DFT results

Formula, Space group, Theory, Magnetic moment [μB/atom]
PrAuGe, "P6₃mc, no. 186", HSEsol, 0.67
Ra2VF6, P21/c, r2SCAN+U, 0.33